Calculations on orthorhombic ordered Cd0.5Zn0.5As (Pca21) (temperature: 600, bands: hse06, doping: 19) with r2SCAN's bands fitted to HSE06's (with spin-orbit coupling) yield a band gap of the bands used, in HSE06 with spin-orbit coupling, negative for an overlap of 0.67 eV.